Simulation summary

r2SCAN+rVV10 run on Ga2Te3 (Cc) finished: vibrational entropy (50 K) = 38.5 J/(mol K), vibrational entropy (100 K) = 90.5 J/(mol K), vibrational entropy (200 K) = 163.5 J/(mol K), vibrational entropy (298 K) = 210.5 J/(mol K), vibrational entropy (600 K) = 296.0 J/(mol K), vibrational entropy (1000 K) = 359.0 J/(mol K) [measured: Ga2Te3 (F-43m): standard entropy 53.2 cal/(mol K) (298 K)]
r2SCAN run on AgMg₂Y₃ (#123) finished: energy above hull = 6 meV/atom, cohesive energy = 3.29 eV/atom, states at Fermi level = 0.79 per eV per atom, unenhanced Sommerfeld coefficient = 11.10 mJ/(mol K²), density = 4.45 g/cm³
r2SCAN run on Cu₃La₂ (#63) finished: energy above hull = 9 meV/atom, cohesive energy = 4.08 eV/atom, states at Fermi level = 0.72 per eV per atom, unenhanced Sommerfeld coefficient = 8.50 mJ/(mol K²), density = 6.93 g/cm³
r2SCAN run on Cu₁₄IrNi (#38) finished: energy above hull = 33 meV/atom, cohesive energy = 4.11 eV/atom, states at Fermi level = 0.47 per eV per atom, unenhanced Sommerfeld coefficient = 17.8 mJ/(mol K²), density = 10.2 g/cm³, formation energy with spin-orbit coupling = 0.028 eV/atom
r2SCAN+rVV10 run on amorphous Si50H27N13B10 at 1.971 g/cm³ (remark: a learned potential made the glass) finished: vibrational entropy at 300 K = 1.68 k_B per atom, zero-point energy = 121 meV/atom
r2SCAN run on GaIn₅Mg₂ (#63) finished: energy above hull = 54 meV/atom, cohesive energy = 2.32 eV/atom, states at Fermi level = 0.41 per eV per atom, unenhanced Sommerfeld coefficient = 7.76 mJ/(mol K²), density = 6.05 g/cm³
r2SCAN run on Cu2MnGaSe4 (I-42m) finished: isochoric heat capacity (50 K) = 68.8 J/(mol K), isochoric heat capacity (100 K) = 133.6 J/(mol K), isochoric heat capacity (200 K) = 178.4 J/(mol K), isochoric heat capacity (298 K) = 189.6 J/(mol K), isochoric heat capacity (600 K) = 196.8 J/(mol K), isochoric heat capacity (1000 K) = 198.4 J/(mol K)
r2SCAN+rVV10 run on amorphous Al53Hf29Si18 oxide (remark: a learned potential made the glass) finished: vibrational entropy at 300 K = 1.88 k_B per atom, zero-point energy = 86.3 meV/atom
r2SCAN run on K₃B₁₂H₁₂Br (#166) finished: vibrational entropy (50 K) = 62 J/(mol K), vibrational entropy (100 K) = 143 J/(mol K), vibrational entropy (200 K) = 252 J/(mol K), vibrational entropy (298 K) = 350 J/(mol K), vibrational entropy (600 K) = 624 J/(mol K), vibrational entropy (1000 K) = 899 J/(mol K)
PBEsol+DMFT run on HfRh2Zn (Immm) finished: electronic heat capacity coefficient γ = 1.936 mJ/(mol K²)
r2SCAN run on Cu₂IrLa₂ (#12) finished: energy above hull = 49 meV/atom, cohesive energy = 4.95 eV/atom, states at Fermi level = 0.68 per eV per atom, unenhanced Sommerfeld coefficient = 8.00 mJ/(mol K²), density = 8.66 g/cm³, formation energy with spin-orbit coupling = -0.388 eV/atom
r2SCAN run on In₄IrSc₅ (#123) finished: energy above hull = 4 meV/atom, cohesive energy = 4.35 eV/atom, states at Fermi level = 0.45 per eV per atom, unenhanced Sommerfeld coefficient = 10.6 mJ/(mol K²), density = 6.87 g/cm³, formation energy with spin-orbit coupling = -0.667 eV/atom
PET-MAD, harmonic, on a structure that the potential relaxed and DFT didn't run on Ta₂ON₂ (#36) finished: ratio of the lowest phonon gap's upper edge to its lower (1 if there is no gap) by a learned potential = 1.09, zero-point energy by a learned potential = 69.2 meV per atom, vibrational entropy at 298 K by a learned potential = 94.0 J/(mol K)
r2SCAN run on BaNi6Ga12 (R-3m) finished: energy above hull = 96 meV/atom, cohesive energy = 3.72 eV/atom, states at Fermi level = 0.32 per eV per atom, unenhanced Sommerfeld coefficient = 14.2 mJ/(mol K²), density = 7.46 g/cm³
r2SCAN run on Sn₄Cu₃PdCa₂ (#115) finished: energy above hull = 47 meV/atom, cohesive energy = 3.70 eV/atom, states at Fermi level = 0.42 per eV per atom, unenhanced Sommerfeld coefficient = 10.0 mJ/(mol K²), density = 6.61 g/cm³, formation energy with spin-orbit coupling = -0.395 eV/atom
r2SCAN run on Pt₂IrRh (#160) finished: energy above hull = 27 meV/atom, cohesive energy = 5.98 eV/atom, states at Fermi level = 1.44 per eV per atom, unenhanced Sommerfeld coefficient = 13.56 mJ/(mol K²), density = 19.43 g/cm³, formation energy with spin-orbit coupling = 0.001 eV/atom
r2SCAN run on Cu₁₀Sb₃ with lead occupying 1 out of 6 antimony sites finished: volume change on forming from the elements = -10.7 %, heat of formation = 0.1022 eV/atom, energy above competing phases = 0.103 eV/atom
PBEsol+DMFT at 600 K with a fixed double counting run on PdNiSi₂ (#26) finished: magnetic ions' share of the states at the poorer edge of the gap by DMFT, taken as 0 if there is no gap or a wide band sets it = 0.00 %, electronic heat capacity coefficient by DMFT = 2.32 mJ/(mol K²)
r2SCAN run on Au₂Sb (#12) finished: energy above hull = 49 meV/atom, cohesive energy = 3.11 eV/atom, states at Fermi level = 0.36 per eV per atom, unenhanced Sommerfeld coefficient = 2.55 mJ/(mol K²), density = 13.03 g/cm³, formation energy with spin-orbit coupling = 0.024 eV/atom
r2SCAN run on CuSi₂P₃ (#9) finished: vibrational entropy (50 K) = 7.2 J/(mol K), vibrational entropy (100 K) = 30.0 J/(mol K), vibrational entropy (200 K) = 82.8 J/(mol K), vibrational entropy (298 K) = 127.2 J/(mol K), vibrational entropy (600 K) = 220.8 J/(mol K), vibrational entropy (1000 K) = 295.2 J/(mol K)
r2SCAN+U run on Cr₂P₃O₁₀ (#11) finished: energy above hull = 62 meV/atom, states at Fermi level = 0.18 per eV per atom, unenhanced Sommerfeld coefficient = 6.3 mJ/(mol K²), density = 3.43 g/cm³
r2SCAN run on Ti2WAu (P4/mmm) finished: energy above hull = 36 meV/atom, cohesive energy = 5.48 eV/atom, states at Fermi level = 0.80 per eV per atom, unenhanced Sommerfeld coefficient = 7.52 mJ/(mol K²), density = 12.13 g/cm³, formation energy with spin-orbit coupling = -0.301 eV/atom
r2SCAN+rVV10 run on amorphous Al₃₁.₇Si₆.₉O₆₁.₄ (remark: a learned potential made the glass) finished: vibrational entropy at 300 K = 1.56 k_B per atom, zero-point energy = 94.1 meV/atom
r2SCAN+U run on Cr₂EuCeO₆ (#44) finished: energy above hull = 7 meV/atom, states at Fermi level = 0.93 per eV per atom, unenhanced Sommerfeld coefficient = 21.9 mJ/(mol K²), density = 7.17 g/cm³
r2SCAN+U run on CrAlGeO₆ (#102) finished: isochoric heat capacity (50 K) = 7.2 J/(mol K), isochoric heat capacity (100 K) = 37.8 J/(mol K), isochoric heat capacity (200 K) = 108.9 J/(mol K), isochoric heat capacity (298 K) = 153.9 J/(mol K), isochoric heat capacity (600 K) = 202.5 J/(mol K), isochoric heat capacity (1000 K) = 216.0 J/(mol K)
r2SCAN run on Pd₂Ni₂TiHf₂As₄ (#6) finished: energy above hull = 0.0 meV/atom, cohesive energy = 5.03 eV/atom, states at Fermi level = 0.11 per eV per atom, unenhanced Sommerfeld coefficient = 2.9 mJ/(mol K²), density = 9.52 g/cm³, formation energy with spin-orbit coupling = -0.810 eV/atom
r2SCAN run on Nd3B2N4 (Immm) finished: energy above hull = 0.0 meV/atom, states at Fermi level = 0.11 per eV per atom, unenhanced Sommerfeld coefficient = 2.34 mJ/(mol K²), density = 7.01 g/cm³ [measured: density 7.13 g/cm³ (orthorhombic, calculated from X-ray cell)]
r2SCAN run on Na3LiWO5 (P-1) finished: vibrational entropy (50 K) = 11 J/(mol K), vibrational entropy (100 K) = 44 J/(mol K), vibrational entropy (200 K) = 125 J/(mol K), vibrational entropy (298 K) = 196 J/(mol K), vibrational entropy (600 K) = 348 J/(mol K), vibrational entropy (1000 K) = 470 J/(mol K)
r2SCAN run on VCa₆N₅ (#193) finished: vibrational entropy (50 K) = 16 J/(mol K), vibrational entropy (100 K) = 66 J/(mol K), vibrational entropy (200 K) = 181 J/(mol K), vibrational entropy (298 K) = 272 J/(mol K), vibrational entropy (600 K) = 461 J/(mol K), vibrational entropy (1000 K) = 608 J/(mol K)
r2SCAN run on CuTlPO₄ (#15) finished: vibrational entropy (50 K) = 29.4 J/(mol K), vibrational entropy (100 K) = 64.4 J/(mol K), vibrational entropy (200 K) = 122.5 J/(mol K), vibrational entropy (298 K) = 167.3 J/(mol K), vibrational entropy (600 K) = 266.0 J/(mol K), vibrational entropy (1000 K) = 349.3 J/(mol K)
r2SCAN+rVV10 run on Sn₂La₆GeTe₃ (#12) finished: energy above hull = 28 meV/atom, cohesive energy = 5.09 eV/atom, states at Fermi level = 0.15 per eV per atom, unenhanced Sommerfeld coefficient = 4.2 mJ/(mol K²), density = 6.18 g/cm³, formation energy with spin-orbit coupling = -1.440 eV/atom
PBEsol+DMFT run on Ag2CdVTe4 (I-42m), -1.5% uniaxial strain along [001] finished: electronic heat capacity coefficient γ = 30.576 mJ/(mol K²)